## NdCuO3 (Pm-3m)
SevenNet-0 (machine-learned potential) results
volume: 11.3 Å³ per atom